DFT results

SevenNet-l3i5 (machine-learned potential) run on SrFeCO2 in P4/mmm, no. 123 finished: volume of the conventional unit cell (Z = 1) = 60.58 Å³, volume per atom = 12.12 Å³
DFT-r2SCAN run on Li3B2 in I4_1/amd, no. 141 finished: unit-cell volume = 258.4 Å³, number of atoms in the cell = 20
rigid-ion Morse (force field) run on Zr3TiO8 in Cm, no. 8 finished: unit-cell volume = 345.3 Å³, number of atoms in the cell = 24, volume per atom = 14.39 Å³
r²SCAN+D3(BJ) run on NbOI2 in C2, no. 5 finished: volume of the unit cell = 436.4 Å³, number of formula units Z = 4
DFT-HSE06 run on RbKBa2P2 in P-4m2, no. 115 finished: volume of the conventional unit cell = 228.8 Å³, number of atoms in the cell = 6
DFT-r2SCAN run on CaNb2O4 in Pbcn, no. 60 finished: volume of the unit cell = 352.2 Å³, number of atoms in the cell = 28, volume per atom = 12.58 Å³
PET-OMat-S (machine-learned potential) run on NaLi2BiI6 in R3, no. 146 finished: unit-cell volume (hexagonal axes) = 1103 Å³, number of atoms in the cell = 30
rev-vdW-DF2 run on Ti4S6TeSe in P1, no. 1 finished: cell volume V = 244.5 Å³, number of formula units Z = 1, volume per atom = 20.38 Å³
TPSS run on WC-type VC finished: unit cell volume (Z = 1) = 18.60 Å³
DFT-HSE06 run on Ta2V2WRu in P4mm, no. 99 finished: volume of the conventional unit cell = 90.84 Å³, number of formula units Z = 1, volume per atom = 15.14 Å³
DFT-r2SCAN run on Y2Pt4GaSn3 in P-4m2 finished: volume of the unit cell = 209.1 Å³, number of atoms in the cell = 10
DFT-r2SCAN run on CaPd2In in P6_3/mmc, no. 194 finished: unit cell volume = 165.1 Å³, number of atoms in the cell = 8
DFT-r2SCAN run on Hf5Sn3 in P6_3/mcm, no. 193 finished: volume of the conventional unit cell = 349.3 Å³, number of atoms in the cell = 16
DFT-r2SCAN run on hcp Lu finished: unit cell volume = 57.99 Å³, number of atoms in the cell = 2
PBE+SOC run on rock-salt HfN finished: unit-cell volume (Z = 4) = 93.26 Å³
r²SCAN+rVV10 run on GdNi2Ga in Pmma, no. 51 finished: unit cell volume = 128.2 Å³, number of formula units Z = 2
PET-OMat-S (machine-learned potential) run on Hf2Ni8As3P in Amm2, no. 38 finished: conventional cell volume = 364.1 Å³, number of formula units Z = 2
DFT-PBEsol run on SrZrO2Te in P4/mmm finished: volume of the conventional unit cell = 104.2 Å³, number of formula units Z = 1
PET-OMat-S (machine-learned potential) run on Ta2GeSi3 in Amm2, no. 38 finished: cell volume V (12 atoms) = 182.1 Å³
DFT-r2SCAN run on Cs2KOsO6 in P4mm finished: volume of the conventional unit cell (10 atoms) = 200.3 Å³
DFT (LDA) run on CrRu3Al2 in Cmmm (remark: doubtful) finished: unit-cell volume (Z = 2) = 151.7 Å³
DFT-PBE run on Sn2SiGeO8 in Pm finished: volume of the conventional unit cell = 128.1 Å³, number of formula units Z = 1, volume per atom = 10.68 Å³
HISS run on SnGe2SeTeS in Cm, no. 8 (remark: doubtful: it relaxed to a cell whose proportions differ from the given one's by over 8%) finished: volume of the conventional unit cell (24 atoms) = 629.0 Å³, volume per atom = 26.21 Å³
DFT-PBEsol run on CoPdNi2Ge4 in Pm, no. 6 finished: volume of the unit cell (Z = 1) = 109.4 Å³
DFT-PBEsol run on Zn4Te3Se in Cm, no. 8 finished: unit cell volume = 502.7 Å³, number of formula units Z = 2
PET-OMAD-S (machine-learned potential) run on Ga3AlP3Sb in Amm2, no. 38 finished: volume of the conventional unit cell = 354.7 Å³, number of atoms in the cell = 16, volume per atom = 22.17 Å³
DFT-r2SCAN run on LaMgCu4Al2 in R-3m, no. 166 finished: volume of the unit cell (hexagonal axes, Z = 3) = 413.5 Å³
PET-OMat-S (machine-learned potential) run on Cs2InSbBrCl5 in I4mm, no. 107 finished: unit cell volume (20 atoms) = 757.3 Å³
DFT-r2SCAN run on YAl3N4 in I-42m, no. 121 finished: volume of the conventional unit cell = 192.9 Å³, number of formula units Z = 2
r²SCAN+rVV10 run on Cu3SbSe3 in Pnma, no. 62 finished: unit cell volume (Z = 4) = 568.7 Å³
DFT-r2SCAN run on Cu2MnAl Heusler alloy in Fm-3m, no. 225 finished: unit cell volume = 205.8 Å³, number of formula units Z = 4, volume per atom = 12.86 Å³
r²SCAN+rVV10 run on Tl2Cu2MgO4 in I4/mmm finished: volume of the unit cell (Z = 2) = 295.4 Å³